First-principles data

InGaB₂N₄ (Amm2) by r²SCAN+D3(BJ)-ATM -> unit cell volume 147.4 Å³, number of formula units Z 2, volume per atom 9.213 Å³
V5Cr4Ni (P4/mmm) by DFT-r2SCAN -> unit cell volume 121.2 Å³, number of formula units Z 1
PdPt₂Cu (P4/mmm) by DFT-r2SCAN -> volume of the conventional unit cell (4 atoms) 57.24 Å³
BaPdIn (C2/m) by PET-OMat-S (machine-learned potential) -> conventional cell volume 366.3 Å³, number of atoms in the cell 12
TlAlSiO₄ (Pnma) by DFT-r2SCAN -> cell volume 421.7 Å³, number of atoms in the cell 28
CoNiTi2O6 (R3) by MACE-MPA-0 (machine-learned potential) -> unit cell volume (hexagonal axes) 316.7 Å³, number of formula units Z 3, volume per atom 10.56 Å³
CdTe₂ (Pa-3) by r²SCAN+rVV10 -> unit cell volume (12 atoms) 369.1 Å³
Zr₄CN₃ (Pm-3m) by TM -> unit cell volume (Z = 1) 97.86 Å³, volume per atom 12.23 Å³
1T-PtS2 (P-3m1) by r²SCAN+D3(BJ) -> conventional cell volume (3 atoms) 55.59 Å³
Y₂Co₂Ge₃ (Cmcm) by DFT-r2SCAN -> cell volume 497.8 Å³, number of atoms in the cell 28
Au₃SF₂ (Immm) by optB88-vdW -> conventional cell volume (Z = 2) 206.2 Å³
TiZrSnSe₆ (P312) by rev-vdW-DF2 -> conventional cell volume (Z = 1) 220.8 Å³
Sc₄CuZn₂Al (R-3m) by DFT-r2SCAN -> cell volume (hexagonal axes, Z = 3) 439.4 Å³, volume per atom 18.31 Å³
OsV₂O₆ (P-42₁m) by DFT-r2SCAN -> unit-cell volume 181.4 Å³, number of atoms in the cell 18
cubic BTO by DFT-PBE -> unit cell volume (5 atoms) 65.60 Å³
Ir₂Zn₃ (P-3m1) by PET-OMat-S (machine-learned potential) -> unit-cell volume (Z = 1) 80.97 Å³